## Ba₂AmTiO₆ in #225
r²SCAN results
Am-site μ_spin magnitude (incl. SOC): 4.32 μ_B

## YNbSn in #129
r²SCAN results
Y-site μ_spin magnitude (incl. SOC): 0.20 μ_B
net μ_spin (SOC): 0.61 μB per formula unit

## TlVF4 in P21/m
r²SCAN+U results
V-site μ_spin magnitude (incl. SOC): 1.51 μ_B

## RbPbMoF₆ in #74
r²SCAN+U results
Mo-site μ_spin magnitude (incl. SOC): 1.71 μ_B
net μ_spin (SOC): 3.00 μB per formula unit

## K₂CoNpO₆ in #139
r²SCAN+U results
Co-site μ_spin magnitude (incl. SOC): 2.17 μ_B
Np-site μ_spin magnitude (incl. SOC): 0.82 μ_B

## Ti2PdPt in P4/mmm
r²SCAN results
Ti-site μ_spin magnitude (incl. SOC): 0.64 μ_B

## Pb₂GdTaO₆ in #12
r²SCAN results
Gd-site μ_spin magnitude (incl. SOC): 6.82 μ_B
net μ_spin (SOC): 6.97 μB per formula unit

## C₆H₁₈CoHgN₄Sb₂Se₅ in #2
r²SCAN+rVV10 results
Co-site μ_spin magnitude (incl. SOC): 2.41 μ_B